| Formula | Symmetry | Case | Theory | Remark | Result |
|---|---|---|---|---|---|
| Pm-3m SrMg(100) on Fm-3m TaN(100) | - | - | r2SCAN+rVV10 | - | interface separation energy 1.70 J/m^2; d_min (film–substrate) 2.07 Å; work function of SrMg minus that of TaN 0.28 eV |
| La3Sb2S | Fddd, #70 | - | r2SCAN+rVV10 | - | ħω_p 2.98 eV; √⟨v_F²⟩ 5.67 ×10⁵ m/s; ρ0 × λ 32.3 ×10⁻¹⁶ Ω m²; smallest principal plasma frequency 2.69 eV; maximum plasma frequency 3.17 eV; product of resistivity and electron mean free path along the most favourable axis 28.6 ×10⁻¹⁶ Ω m² |
| Lu5GaS9 | P-1, #2 | gallium-on-sulfur antisite defect, site 2i at 0.35 0.68 0.28 | r2SCAN with HSE06 band edges | - | zero-phonon line (ZPL) for electron capture at q = +2 1.45 eV; reorganisation energy λ for electron capture by a centre of charge +2 0.53 eV; mean phonon energy Eph for capture of an electron by the +2 charge state 26 meV; Huang–Rhys factor S (lower bound, electron capture, q = +2) 20.7; classical barrier for nonradiative electron capture in the +2 charge state 0.40 eV; PL band maximum ħω_max for radiative capture of a CBM electron in charge state +2 0.92 eV |
| RbLaSe2 | P63/mmc | - | r2SCAN+rVV10 shifted to the HSE06 gap | - | n∞ 2.22; electronic contribution to the dielectric constant 4.94; RI at 589 nm 2.36; long-wavelength refractive-index anisotropy 0.110; birefringence at 589 nm 0.144; reciprocal dispersive power 11 |
| MgAuGa | Pnma, #62 | - | r²SCAN | - | Au 5d orbital occupancy per atom 9.6; EF-referenced center of mass of the occupied Au 5d partial DOS -5.56 eV; Ga 4s orbital occupancy per atom 1.4; EF-referenced center of mass of the occupied Ga 4s partial DOS -6.66 eV; Ga 4p orbital occupancy per atom 2.8; EF-referenced center of mass of the occupied Ga 4p partial DOS -3.55 eV |
| Ta2NbSe4S2 | P3m1, #156 | - | r2SCAN+rVV10 | - | DOS at the Fermi level 0.46 per eV per atom |
| Fe12SiB5 | Immm, #71 | - | r²SCAN | - | Fe 3d orbital occupancy per atom 6.8; EF-referenced center of mass of the occupied Fe 3d partial DOS -2.93 eV; Si 3p orbital occupancy per atom 3.2; EF-referenced center of mass of the occupied Si 3p partial DOS -4.88 eV; B 2p orbital occupancy per atom 2.8; EF-referenced center of mass of the occupied B 2p partial DOS -5.02 eV |
| Co2Ni2InSb(11-20) | P-6m2, #187 | 4.2 Å film | HSE06 | not the ground state; doubtful: it includes the strain energy of another functional's geometry | E_surf 1.0 J/m^2 |
| ordered ZnTe0.5S0.5 | P-4m2, #115 | - | HSE06+SOC | - | 900 K intrinsic carrier concentration 5.5e+14 per cm³ |
| rucklidgeite (PbBi2Te4) | - | (0001) surface plane, terminated by Te over Bi | r2SCAN+rVV10 | - | shift of the outer Te atoms toward the vacuum, relative to the slab midplane -0.02 Å |
| CsUO3Cl | P21/m | - | GW (G₀W₀@r2SCAN) | - | renormalisation factor Z at the valence-band maximum 0.73; quasiparticle weight at the conduction band minimum 0.69 |
| Cd3SnSe2Te2 | P4mm, #99 | on the lattice of Pb3SnSe2Te2 | r²SCAN | doubtful: a control may not isolate what it is meant to, or may not be quite as described | electronic DOS in a window of about ±0.2 eV centered on the Fermi energy 0.230 states/eV per atom |